DFT results

When As16Te3 (R-3m) is calculated with r2SCAN+rVV10 (remark: metallic, and in good metals electrons carry most of the heat), the bulk modulus divided by modulus of rigidity is 1.67, the P-wave velocity VP is 3.57 km s⁻¹, the transverse sound velocity is 2.06 km s⁻¹, the vm is 2.28 km s⁻¹, the Debye temp. is 238 K and the minimum phonon thermal conductivity is 0.52 W m⁻¹ K⁻¹.

When Cs3AgCa2Cl9 (P-3m1) is calculated with r2SCAN+rVV10, the site-projected magnetic moment of Ag is 0.40 μB.

When LaCoSi (P4/nmm) is calculated with rev-vdW-DF2, the density of states N(E) averaged over approximately EF ± 0.4 eV is 0.715 states/eV per atom, the DOS spin polarization near EF is 9.93 % and the largest atomic spin magnetic moment is 0.423 μB.

When Pb1 Se1 Sn1 Te1 (Pmm2) (+1.2% biaxial strain parallel to (001)) is calculated with PET-MAD-S 1.6 (machine-learned potential), the energy relative to the unstrained structure is 2.049 meV/atom and the ⟨σ∥⟩ (tension positive) is 0.857 GPa.

When Pt1 S3 Se3 Sn2 (P3m1) is calculated with rVV10, the lowest zone-centre optic mode frequency (negative when imaginary) is 22.65 cm^-1.

When TaSn4S6Se4 (P3m1) is calculated with rev-vdW-DF2, the E_form is -0.52 eV/atom.

When HgTiTeO6 (P-31c) is calculated with r2SCAN shifted to the HSE06 gap, the ordinary-ray index of refraction at a wavelength of 589 nm is 2.27 and the index of refraction along c at a wavelength of 589 nm is 2.16.

When Ag1 Fr1 Pu1 Se3 (Cmcm) is calculated with r2SCAN+rVV10, the magnetic moment per atom is 0.00 μB/atom.